DFT results

Calculations on $\mathrm{Ga_{Co}}$ in WMoRu$_{5}$Co in Amm2 (1 out of 4) with HSE06 hybrid DFT yield a density of states within about 0.4 eV of the Fermi level of 0.518 states/eV per atom.
Calculations on TaW4N5 in P-6m2 with HSE06 hybrid DFT yield a density of states within about 0.4 eV of the Fermi level of 0.372 states/eV per atom.
With HSE12s, we obtain for $\mathrm{Si_{Ge}}$ in SrMg$_{6}$Ge$_{2}$ in P4/mmm (1 out of 8) a density of states within about 0.4 eV of the Fermi level of 0.294 states/eV per atom.
Calculations on Cd substituting for Sn in RhSn2 in I4/mcm (1 in 16) with r2SCAN meta-GGA yield a density of states within about 0.4 eV of the Fermi level of 0.386 states/eV per atom.
With SOGGA, we obtain for $\mathrm{Ta_{Ti}}$ in L10 TiAl (1 out of 16) a density of states within about 0.4 eV of the Fermi level of 0.861 states/eV per atom.
Calculations on $\mathrm{Fe_{Ni}}$ in PtNiCu$_{3}$ in C2 (1 out of 7) with r2SCAN meta-GGA yield a density of states within about 0.4 eV of the Fermi level of 0.704 states/eV per atom, a spin polarisation near the Fermi level of -30.04 %, a net spin moment of the cell of 5.636 μB and a largest spin moment on one atom of 3.347 μB.
Calculations on HfCu$_{3}$ in Pm-3m with PBEsol+SOC yield a density of states within about 0.4 eV of the Fermi level of 0.972 states/eV per atom.
With HSE06 hybrid DFT, we obtain for Sr$_{2}$PdAuZn$_{2}$ in Pmc2$_{1}$ a density of states within about 0.4 eV of the Fermi level of 0.431 states/eV per atom and an energy of mixing from SrPdZn and SrAuZn in the Pnma structure of 4.055 meV/atom.
With HSE06 hybrid DFT, we obtain for neutral $\mathrm{V_{Fe}}$ in Mn$_{2}$FeGaC in P4/mmm (30-site supercell) a density of states within about 0.4 eV of the Fermi level of 0.262 states/eV per atom, a spin polarisation near the Fermi level of 1.45 %, a net spin moment of the cell of 52.44 μB and a largest spin moment on one atom of 3.488 μB.
With r2SCAN meta-GGA, we obtain for CoNiSi$_{2}$ in Pmn2$_{1}$ (superlattice with a 2 + 2 repeat) a density of states within about 0.4 eV of the Fermi level of 0.384 states/eV per atom.
With r2SCAN meta-GGA, we obtain for $\mathrm{Ni_{Ir}}$ in CrIr$_{3}$ in Pm-3m (16.7% Ni-doped) a density of states within about 0.4 eV of the Fermi level of 0.900 states/eV per atom, a spin polarisation near the Fermi level of 36.80 %, a net spin moment of the cell of 3.08 μB and a largest spin moment on one atom of 2.486 μB.
With optPBE-vdW, we obtain for Ba3Ti2S7 in I4/mmm (at 2 GPa) a density of states within about 0.4 eV of the Fermi level of 0.251 states/eV per atom.